crystal, space group, theory, result
AsP₃, No. 166, PBE+D3(BJ), volume of the unit cell (hexagonal axes) 408.0 Å³; number of formula units Z 6
Ba₂GaNi₂, No. 166, r2SCAN+rVV10, "volume of the unit cell (hexagonal axes, Z = 3) 419.8 Å³"